First-principles data

Task: estimate the r²SCAN+U result for Al3VO6 (space group Pna21).
Answer: unit-cell volume (40 atoms) 376.0 Å³

Task: estimate the SOGGA11 result for SrInZn2Ga (space group Imm2).
Answer: unit-cell volume 240.9 Å³ and number of atoms in the cell 10

Q: What does DFT (PBE) give for SiC (space group P-6m2)?
A: The unit-cell volume is 86.42 Å³ and the number of formula units Z is 4.

Q: What does r2SCAN meta-GGA give for RbGd2CuS4 (space group Cmcm)?
A: The unit-cell volume is 766.7 Å³, the number of atoms in the cell is 32 and the volume per atom is 23.96 Å³.

Q: What does PET-OMat-S (machine-learned potential) give for SnGeO4 (space group P21212)?
A: The unit-cell volume (12 atoms) is 131.2 Å³.

Task: estimate the r²SCAN+D4 result for S2F2 (space group C2).
Answer: unit-cell volume (Z = 2) 179.5 Å³

Q: What does PET-OMat-S (machine-learned potential) give for HfTiSi2O8 (space group I-4m2)?
A: The unit-cell volume (24 atoms) is 252.1 Å³.

Q: What does DFT-LDA give for Cu2Se (space group Pn-3m)?
A: The unit-cell volume is 130.3 Å³ and the number of formula units Z is 2.

Task: estimate the r²SCAN+SOC result for TiCuRhGa (space group F-43m).
Answer: unit-cell volume 220.7 Å³ and number of formula units Z 4

Q: What does r²SCAN+rVV10 give for W3Te2Se4 (space group Cmcm)?
A: The unit-cell volume is 809.3 Å³ and the number of formula units Z is 4.

Task: estimate the r2SCAN meta-GGA result for CuScTe2 (space group R3m).
Answer: unit-cell volume (hexagonal axes, 12 atoms) 317.0 Å³ and volume per atom 26.42 Å³

Task: estimate the PBE+U result for Pb2MnMoO6 (space group C2/m).
Answer: unit-cell volume (20 atoms) 271.4 Å³

Task: estimate the HSE06 hybrid DFT result for K2CuAs (space group Cmcm).
Answer: unit-cell volume 455.3 Å³ and number of atoms in the cell 16

Q: What does r2SCAN meta-GGA give for BaTaO2N (space group P4mm)?
A: The unit-cell volume (5 atoms) is 71.30 Å³.

Q: What does AM05 give for Pb3GeO5 (space group P-43m)?
A: The unit-cell volume (9 atoms) is 155.0 Å³.

Q: What does SevenNet-l3i5 (machine-learned potential) give for BaSrZrTiO6 (space group Pmm2)?
A: The unit-cell volume is 140.8 Å³ and the number of formula units Z is 1.

Task: estimate the SevenNet-0 (machine-learned potential) result for KLaTi2O6 (space group Pmm2).
Answer: unit-cell volume (10 atoms) 123.7 Å³ and volume per atom 12.37 Å³

Q: What does r2SCAN meta-GGA give for ScF3 (space group R-3c)?
A: The unit-cell volume (hexagonal axes) is 384.2 Å³ and the number of formula units Z is 6.

Q: What does DFT-LDA give for simple cubic Bi?
A: The unit-cell volume (1 atom) is 33.15 Å³.

Q: What does r2SCAN meta-GGA give for BiTiNbO6 (space group P1)?
A: The unit-cell volume (18 atoms) is 241.9 Å³ and the volume per atom is 13.44 Å³.

Task: estimate the r2SCAN meta-GGA result for CsCl-type YSb (space group Pm-3m).
Answer: unit-cell volume (2 atoms) 54.99 Å³ and volume per atom 27.50 Å³

Task: estimate the r2SCAN meta-GGA result for HgF2 (space group Fm-3m).
Answer: unit-cell volume (Z = 4) 170.7 Å³ and volume per atom 14.22 Å³

Q: What does DFT-LDA give for ZrS2 (space group P63mc)?
A: The unit-cell volume (Z = 2) is 127.0 Å³ and the volume per atom is 21.17 Å³.

Task: estimate the r2SCAN meta-GGA result for BaCa7Hf12O32 (space group Cm).
Answer: unit-cell volume (104 atoms) 1492 Å³

Q: What does optB86b-vdW give for 1T-ZrSe2?
A: The unit-cell volume (Z = 1) is 75.42 Å³.

Task: estimate the MACE-MPA-0 (machine-learned potential) result for double perovskite Sr2FeMoO6 (space group I4/mmm).
Answer: unit-cell volume (Z = 2) 259.0 Å³

Task: estimate the DFT (PBEsol) result for rocksalt RbF (space group Fm-3m).
Answer: unit-cell volume (8 atoms) 175.6 Å³ and volume per atom 21.95 Å³

Task: estimate the r²SCAN+rVV10 result for KHgScS3 (space group P21/m).
Answer: unit-cell volume (Z = 2) 295.3 Å³ and volume per atom 24.61 Å³

Q: What does DFT (PBEsol) give for WMoCAl (space group P3m1)?
A: The unit-cell volume is 51.66 Å³ and the number of atoms in the cell is 4.

Task: estimate the MACE-MPA-0 (machine-learned potential) result for TiVNbCo9 (space group P4mm).
Answer: unit-cell volume 139.4 Å³ and number of formula units Z 1

Q: What does r2SCAN meta-GGA give for Pd2Pt2Se (space group Cmcm)?
A: The unit-cell volume is 354.6 Å³ and the number of formula units Z is 4.

Q: What does r2SCAN meta-GGA give for YScIrZn (space group F-43m)?
A: The unit-cell volume (Z = 4) is 306.9 Å³.